Computed values

Calculations on COSe (R3m) with vdW-DF2 yield a unit-cell volume (hexagonal axes, Z = 3) of 219.9 Å³ and a volume per atom of 24.44 Å³. With DFT-r2SCAN, we obtain for La₄TaN₅ (I4) a unit-cell volume of 336.6 Å³, a number of atoms in the cell of 20 and a volume per atom of 16.83 Å³. With rSCAN, we obtain for Cd₃SnS₄ (P4/mmm) a unit-cell volume (Z = 1) of 170.2 Å³ and a volume per atom of 21.28 Å³. With DFT-r2SCAN, we obtain for Fe₂IrTcO₈ (C2) a unit-cell volume (Z = 2) of 251.5 Å³. Calculations on Mn₅Ir (Cmmm) with SCAN yield a unit-cell volume of 163.3 Å³, a number of atoms in the cell of 12 and a volume per atom of 13.61 Å³. With r2SCAN+U, we obtain for Ba₂NiCrO₆ (Fm-3m) a unit-cell volume of 492.8 Å³ and a number of atoms in the cell of 40. Calculations on YNaSe₂ (P-3m1) with DFT-r2SCAN yield a unit-cell volume of 103.9 Å³ and a number of atoms in the cell of 4. With DFT-r2SCAN, we obtain for Sc₃YAl₂N₆ (Cm) a unit-cell volume (24 atoms) of 318.2 Å³.